{"compound": "Tl2O3", "space_group": "R-3c", "measured": "Tl2O3 (C-M2O3 type, Ia-3): formation enthalpy -0.819 eV/atom (298 K); Tl2O3 (Ia-3): cohesive energy 3.12 eV per atom (heats of formation), density 10.2 g/cm³", "method": "r²SCAN", "E above hull [meV atom⁻¹]": 23, "energy of cohesion [eV per atom]": 3.30, "density of states at the Fermi level [per eV per atom]": 0.04, "band-structure Sommerfeld coefficient γ_band [mJ/(mol K²)]": 0.55, "density [g/cm³]": 10.54, "formation energy with SOC [eV per atom]": -0.722}
{"compound": "As2CaFeRh", "space_group": "I-4m2, no. 119", "method": "r²SCAN", "E above hull [meV atom⁻¹]": 69, "energy of cohesion [eV per atom]": 4.27, "density of states at the Fermi level [per eV per atom]": 0.69, "band-structure Sommerfeld coefficient γ_band [mJ/(mol K²)]": 8.20, "density [g/cm³]": 6.42}
{"compound": "MnSiTa4", "space_group": "P4/mcc, no. 124", "system": "(1 0 1) facet, 3.9 Å film", "method": "PBEsol+DMFT", "coefficient of the T-linear term in the electronic heat capacity [mJ/(mol K²)]": 15.276}
{"compound": "NiMoSb2", "space_group": "P63/mmc", "method": "PBEsol+DMFT", "coefficient of the T-linear term in the electronic heat capacity [mJ/(mol K²)]": 4.808}
{"compound": "AgBa4", "space_group": "Fdd2, no. 43", "method": "r²SCAN", "E above hull [meV atom⁻¹]": 4, "energy of cohesion [eV per atom]": 2.31, "density of states at the Fermi level [per eV per atom]": 0.78, "band-structure Sommerfeld coefficient γ_band [mJ/(mol K²)]": 9.20, "density [g/cm³]": 3.73}
{"compound": "GaMnPt", "space_group": "P-6m2, no. 187", "method": "r²SCAN", "E above hull [meV atom⁻¹]": 73, "energy of cohesion [eV per atom]": 4.50, "density of states at the Fermi level [per eV per atom]": 0.37, "band-structure Sommerfeld coefficient γ_band [mJ/(mol K²)]": 2.61, "density [g/cm³]": 11.6, "formation energy with SOC [eV per atom]": -0.570}
{"compound": "Hf2ZrNiCu2Ga3", "space_group": "Amm2", "method": "r²SCAN", "E above hull [meV atom⁻¹]": 11, "energy of cohesion [eV per atom]": 4.92, "density of states at the Fermi level [per eV per atom]": 0.34, "band-structure Sommerfeld coefficient γ_band [mJ/(mol K²)]": 7.20, "density [g/cm³]": 9.92, "formation energy with SOC [eV per atom]": -0.541}
{"compound": "MoCu", "space_group": "P4/mmm", "system": "(101) surface, 8.7 Å film", "method": "PBEsol+DMFT", "coefficient of the T-linear term in the electronic heat capacity [mJ/(mol K²)]": 3.694}
{"compound": "Al3La2Si", "space_group": "Pmm2, no. 25", "method": "r²SCAN", "E above hull [meV atom⁻¹]": 8, "energy of cohesion [eV per atom]": 4.52, "density of states at the Fermi level [per eV per atom]": 0.39, "band-structure Sommerfeld coefficient γ_band [mJ/(mol K²)]": 5.46, "density [g/cm³]": 4.39}
{"compound": "NbO2", "space_group": "C2/m", "measured": "NbO2 (α, I41/a): standard entropy 54.392 J/(mol K) (298 K)", "method": "r²SCAN", "vibrational contribution to the entropy at 50 K [J/(mol K)]": 2.4, "vibrational contribution to the entropy at 100 K [J/(mol K)]": 11.1, "vibrational contribution to the entropy at 200 K [J/(mol K)]": 34.2, "vibrational contribution to the entropy at 298 K [J/(mol K)]": 54.6, "vibrational contribution to the entropy at 600 K [J/(mol K)]": 99.3, "vibrational contribution to the entropy at 1000 K [J/(mol K)]": 135.6}
{"compound": "Ti4CuZn5", "space_group": "P4/mmm", "method": "r²SCAN", "E above hull [meV atom⁻¹]": 22, "energy of cohesion [eV per atom]": 3.23, "density of states at the Fermi level [per eV per atom]": 0.43, "band-structure Sommerfeld coefficient γ_band [mJ/(mol K²)]": 10.2, "density [g/cm³]": 6.54}
{"compound": "CaPdAl2", "space_group": "Pnma", "method": "r²SCAN", "E above hull [meV atom⁻¹]": 14, "energy of cohesion [eV per atom]": 4.03, "density of states at the Fermi level [per eV per atom]": 0.33, "band-structure Sommerfeld coefficient γ_band [mJ/(mol K²)]": 3.08, "density [g/cm³]": 4.20}
{"compound": "Ge2NbTaZr2", "space_group": "Immm, no. 71", "system": "-2.4% biaxial strain in the (001) plane", "method": "PBEsol+DMFT", "coefficient of the T-linear term in the electronic heat capacity [mJ/(mol K²)]": 6.258}
{"compound": "CaLaIn2", "space_group": "Fm-3m", "method": "r²SCAN", "E above hull [meV atom⁻¹]": 7, "energy of cohesion [eV per atom]": 3.32, "density of states at the Fermi level [per eV per atom]": 0.61, "band-structure Sommerfeld coefficient γ_band [mJ/(mol K²)]": 5.72, "density [g/cm³]": 5.70}
{"compound": "Ca2In5Pd3", "space_group": "Cmc21, no. 36", "method": "r²SCAN", "E above hull [meV atom⁻¹]": 37, "energy of cohesion [eV per atom]": 3.50, "density of states at the Fermi level [per eV per atom]": 0.46, "band-structure Sommerfeld coefficient γ_band [mJ/(mol K²)]": 10.8, "density [g/cm³]": 7.34}
{"compound": "Cu3Ga2Pt4", "space_group": "C2/m, no. 12", "method": "r²SCAN", "E above hull [meV atom⁻¹]": 47, "energy of cohesion [eV per atom]": 4.87, "density of states at the Fermi level [per eV per atom]": 0.24, "band-structure Sommerfeld coefficient γ_band [mJ/(mol K²)]": 5.13, "density [g/cm³]": 14.91, "formation energy with SOC [eV per atom]": -0.395}